Computed values

Sr-Mg-In-Ga compound SrMgIn2Ga2 (space group P-3m1) by DFT (PBEsol) => unit-cell volume (Z = 1) 141.8 Å³
C15 HfZn2 (space group Fd-3m) by PET-OMat-S (machine-learned potential) => cell volume V (24 atoms) 396.6 Å³
thallium gold sulfide (TlAuS2) (space group P2_1/c) by r2SCAN+rVV10 => unit-cell volume 390.6 Å³, number of formula units Z 4
Mg-In compound Mg2In3 (space group R-3m) by r2SCAN meta-GGA => unit cell volume (hexagonal axes, 15 atoms) 358.1 Å³
spinel CdCr2Se4 (space group Fd-3m) by vdW-DF3-opt2 => unit cell volume 1248 Å³, number of formula units Z 8, volume per atom 22.28 Å³
In3Al3P5As (space group P1) by PET-OMAD-S (machine-learned potential) => cell volume V 277.9 Å³, number of atoms in the cell 12
ferruccite (NaBF4) by DFT (PBEsol) => volume of the conventional unit cell 288.0 Å³, number of atoms in the cell 24, volume per atom 12.00 Å³
MnP-type IrSi (space group Pnma) by OFR2 => cell volume (Z = 4) 113.1 Å³